Computed values

TiTa3Co2 (Fmm2) by r²SCAN -> PDOS(EF) of titanium 3d orbitals per eV per atom of Ti 0.95, PDOS(EF) of tantalum 5d orbitals per eV per atom of Ta 0.73, PDOS(EF) of cobalt 3d orbitals per eV per atom of Co 0.58
RhPd₂Cu (#123) by r²SCAN -> PDOS(EF) of rhodium 4d orbitals per eV per atom of Rh 1.02, PDOS(EF) of palladium 4d orbitals per eV per atom of Pd 0.43, PDOS(EF) of copper 3d orbitals per eV per atom of Cu 0.17
CaRh3Ge6 (Cmcm) by r²SCAN -> PDOS(EF) of calcium 3d orbitals per eV per atom of Ca 0.16, PDOS(EF) of rhodium 4d orbitals per eV per atom of Rh 0.29, PDOS(EF) of germanium 4s orbitals per eV per atom of Ge 0.058, PDOS(EF) of germanium 4p orbitals per eV per atom of Ge 0.28
Zr₆CON₂ (#146) by r²SCAN -> PDOS(EF) of zirconium 4d orbitals per eV per atom of Zr 0.55, PDOS(EF) of carbon 2p orbitals per eV per atom of C 0.16, PDOS(EF) of oxygen 2p orbitals per eV per atom of O 0.051, PDOS(EF) of nitrogen 2p orbitals per eV per atom of N 0.086